DFT results

Formula	Space group	System	Theory	Remark	Result
(310)-oriented CaAuSn surface	F-43m, cubic	-	r2SCAN	-	work function 3.47 eV
ordered K0.5Li0.5Se3At	R3, rhombohedral	-	PBE0	-	theoretical smallest direct gap 2.487 eV
BaPtBi2	Cmcm, orthorhombic	-	r2SCAN+rVV10	-	reflectance (450 nm) 44 %; reflectance (550 nm) 45 %; reflectance (633 nm) 48 %; reflectance (650 nm) 48 %
Nb2FeB2	Immm, orthorhombic	-	r2SCAN	-	site moments (Fe) 2.09 μB
Na3P11	Pbcn, orthorhombic	-	r2SCAN	-	formation energy -0.32 eV/atom
CrVO4-type vanadium(III) orthophosphate	-	-	r2SCAN+U	-	density 3.75 g/cm³; energy above competing phases -46 meV/atom
Ba2MoO5	I4mm	-	r2SCAN	-	mean Bader basin volume (Ba) 25.3 Å³; mean Bader basin volume (Mo) 9.9 Å³; mean Bader basin volume (O) 16.4 Å³
WPdPt6	P4/mmm, tetragonal	-	r2SCAN	-	field gradient's asymmetry (W) 0.00; field gradient Vzz (Pd) -1.00 ×10²¹ V/m²; field gradient's asymmetry (Pd) 0.00; quadrupole coupling size (Pd) 15.9 MHz; highest NQR line (Pd) 4.77 MHz
P63/mmc Al5C3N(0001) on R-3m GeSb2Te4(0001)	-	-	r2SCAN+rVV10	-	work of separation 0.388 J/m²; shortest distance across 3.17 Å; interface dipole -0.566 eV
tetragonal rutile tin(IV) oxide	-	nitrogen on the oxygen site adjacent to aluminum on the tin site	r2SCAN	-	metastable transition level above valence band (+2/+1) 0.70 eV
EuIr2Sb2	I4/mmm	-	HSE06	-	density of states within about 0.2 eV of the Fermi level 0.371 states/eV per atom; spin polarisation near the Fermi level 22.16 %; largest spin moment on one atom 6.727 μB
Mn-on-Al or Mn-on-Ga substitutional defect at the interface of AlN on (0001) GaN	-	areal density 2.85 × 10¹⁴ cm⁻²	HSE06	a nearly equal site gives another shift	energy relative to the main interface site (in place of Al, in the second atomic layer of AlN) 0.00 eV; energy relative to the main interface site (in place of Al, in the interior of AlN) -0.04 eV
Ba2CoAuN	P4/mmm, tetragonal	-	r2SCAN	-	log moment slope with log volume 1.08; hydrostatic bulk modulus 58.6 GPa
SrMg22Zn6	Fm-3m, cubic	-	r2SCAN	-	reflectance (450 nm) 81 %; reflectance (550 nm) 81 %; reflectance (633 nm) 80 %; reflectance (650 nm) 80 %
zinc-blende ZnTe(100) on a trigonal SrMg2As2(10-11) substrate	-	-	r2SCAN+rVV10	-	work of separation 0.71 J/m²; shortest distance across 2.42 Å; interface dipole 1.23 eV
SrCa5S6	C2/m	interstitial S, in the growth that favours it most	r2SCAN with HSE06 band edges	-	formation energy with Fermi level in mid gap 1.69 eV
BiCu2O2(PO4)	Pnma, orthorhombic	-	r2SCAN	-	mean phonon frequency (Bi) 104 cm-1; mean phonon frequency (Cu) 202 cm-1; mean phonon frequency (P) 624 cm-1; mean phonon frequency (O) 470 cm-1
Au2Cu3	I4/mmm, tetragonal	at p = 3 GPa	r2SCAN	without LO-TO splitting	highest zone-center phonon frequency 212 cm-1
MnZn	P4/nmm, tetragonal	-	r2SCAN	-	wavelength (dip in reflectance) 520 nm; reflectance (dip in reflectance) 46 %
ordered Cd0.4Zn0.6S0.2Se0.8	Cm, monoclinic	-	r2SCAN	-	hole mass (harmonic mean over directions) 0.310 m_e; highest zone-centre vibration of the computed cell 306.3 cm⁻¹
NaP	P212121	N on P's site, site 4a at 0.11 0.56 0.53, in the growth that favours it most	r2SCAN with HSE06 band edges	-	formation energy with Fermi level in mid gap 1.83 eV
KLi2SbSe4	I-42m	-	PBEsol	doubtful	mean electronic relative permittivity 5.801; long-wavelength refractive index (mean over directions) 2.409
RbPaBi2	R-3m	-	r2SCAN+rVV10	-	mean electron effective mass 14.00 m_e
MnFe3PtB4	P42mc	double counting: fixed, kelvin: 600	r2SCAN+DMFT at 600 K with a fixed double counting	-	magnetic ions' share of the states at the poorer edge of the gap by DMFT, taken as 0 if there is no gap or a wide band sets it 0.00 %
RhSi3P3	P21, monoclinic	n-type conduction	HSE06 + spin-orbit coupling	-	Seebeck coefficient at 900 K (doping 1e+18 per cm³) -715 μV/K; Seebeck coefficient at 900 K (doping 1e+19 per cm³) -517 μV/K; Seebeck coefficient at 900 K (doping 1e+20 per cm³) -321 μV/K; Seebeck coefficient at 900 K (doping 1e+21 per cm³) -138 μV/K
V2CAs	P63/mmc, hexagonal	-	r2SCAN0	-	net magnetic moment 0.00 μB/atom
NiCuAl3	P2/m, monoclinic	-	r2SCAN	-	formation energy -0.45 eV/atom
ordered Sr0.5Ca0.5Se	P4/nmm, tetragonal	selenium monovacancy, crystallographic site 2c, frac. coords. [0.25, 0.25, 0.38]	HSE06	further charges may be stable	transition level above valence band (+2/+1) 1.58 eV; transition level below conduction band (+2/+1) 1.41 eV; transition level above valence band (+1/0) 2.51 eV; transition level below conduction band (+1/0) 0.48 eV
CrB-type NdPt	-	-	r2SCAN	-	states at the Fermi level 0.64 per eV per atom
chalcopyrite silver indium ditelluride	-	-	HSE06 + spin-orbit coupling	-	undoped conductivity over relaxation time (600 K) 0.0012 ×10¹⁸ per Ω m s; undoped conductivity over relaxation time (900 K) 0.029 ×10¹⁸ per Ω m s
WTiTa2O8	Cm	-	PBEsol	-	volume 12.6 Å³/atom
HfPd5Pt6	P2/m, monoclinic	-	r2SCAN	-	elastic constant (C44) 53.3 GPa; elastic constant (C55) 71.8 GPa; elastic constant (C66) 73.0 GPa; elastic constant (C15) 21.6 GPa; elastic constant (C25) -25.3 GPa; elastic constant (C35) 13.7 GPa